TiFe (Pm-3m)
functional: r2SCAN+D3
net magnetic moment μ: 0.00 Bohr magnetons per atom

antifluorite K2ReCl6, +3% strain applied along the [001] axis
functional: MS2
remark: not the ground state
calculated energy band gap: 1.20 eV

SrSeO4 (I4_1/a)
functional: HSE
calculated minimum vertical band gap: 5.945 eV

film of Ge2Sb2Te5(0001) on hexagonal MoTe2(0001)
functional: r2SCAN+rVV10
separation work: 0.29 J m-2
minimum distance across the interface d_min: 3.83 Å
interfacial dipole: -0.02 eV